Simulation summary

RhRuF$_{6}$ [R-3, #148], at a temperature of 300 K | r²SCAN | frequency below which heat is carried (50%): 78 cm-1 | frequency below which heat is carried (90%): 161 cm-1
LaMgPH$_{2}$ [P4mm, #99] | r²SCAN | electrons per atom (filled shells, La 5d): 2.0 | electrons per atom (filled shells, La 4f): 0.2 | band centre from the valence band top (filled shells, La 4f): -1.35 eV | electrons per atom (filled shells, P 3p): 4.2 | band centre from the valence band top (filled shells, P 3p): -1.36 eV | electrons per atom (filled shells, H 1s): 1.4